Computed values

| Formula | Symmetry | Case | experiment | Method | Remark | Result |
|---|---|---|---|---|---|---|
| EuGe2-type BaSi₂ | - | - | superconducting temperature = 6.8 K (EuGe2 type, high-pressure-synthesised form) | r2SCAN meta-GGA | - | electron-phonon coupling strength 0.35; relative contribution of the three lowest phonon branches to λ 24 %; superconducting T_c 0.11 K; superconducting critical temperature T_c (anisotropic calculation) 0.12 K; superconducting transition temperature from the McMillan formula 0.14 K; Tc (Allen-Dynes) 0.14 K |
| ordered ZnSe₀.₂₅S₀.₇₅ | R3m | - | - | r2SCAN meta-GGA | - | ε(0) 9 |
| N4 Rb2 Th1 U1 | P2/m | - | - | r2SCAN meta-GGA | - | average atomic basin volume of rubidium from Bader analysis 25.1 Å3; average atomic basin volume of thorium from Bader analysis 19.9 Å3; average atomic basin volume of uranium from Bader analysis 16.3 Å3; average atomic basin volume of nitrogen from Bader analysis 16.7 Å3 |
| film of monoclinic ScAl₃N₄ (010) on hexagonal titanium (101̄1), which rearranged | - | - | - | r2SCAN+rVV10 | an idealized interface; this method failed its lab check | clamped-ion interfacial 1/C -1.6 m²/F; additional equivalent oxide thickness (EOT) with clamped ions -0.5 angstrom |
| Cu1 In1 Sc1 | Pmma | - | - | r2SCAN meta-GGA | - | Re ε_r at 633 nm wavelength -3.0; dielectric loss factor ε″ at 633 nm wavelength 21 |
| ordered Ga₀.₂Al₀.₈Sb | Imm2 | absolute temperature 300 K | - | r2SCAN+rVV10 | - | frequency at 50% cumulative lattice thermal conductivity for 100 nm grains 70 cm-1; frequency at 90% cumulative lattice thermal conductivity for 100 nm grains 121 cm-1 |
| Ba2 Ni3 | P3̄m1 | - | - | r2SCAN+rVV10 | - | ρ_calc 5.50 g/cc |
| O8 P2 Zn3 | P2₁/c | - | - | r2SCAN meta-GGA | - | G-modulus 43 GPa; modulus of elasticity 113 GPa |
| interface of potassium tantalate with strontium zirconate on KTaO₃(001) | - | - | - | a dielectric-dependent hybrid+SOC | - | valence band offset of the first layer with respect to the second layer 0.212 eV; calculated bandgap of the first layer 3.775 eV; calculated bandgap of the second layer 5.897 eV |
| C1 Mo2 | P3̄1m | (101̄0) surface plane, terminated by half a layer of C1 Mo2, with C1 Mo2 beneath | - | r2SCAN meta-GGA | - | specific surface energy 3.1 J/m² |
| Cu1 F5 Rb3 | P4/mbm | - | - | r2SCAN+U | - | formation energy per atom -2.6 eV/atom |
| BiOCl on WSTe | - | - | - | r2SCAN+rVV10 with HSE06 band edges | unreliable, as it has next to no gap; this method failed a lab check: barrier for holes | valence band offset of the bottom layer with respect to the top layer 3.46 eV |